DFT results

Task: estimate the DFT (PBEsol) result for rock-salt tantalum carbide (at 2.5 GPa) (remark: without LO-TO splitting).
Answer: maximum zone-center phonon frequency (no LO-TO splitting) 573 cm-1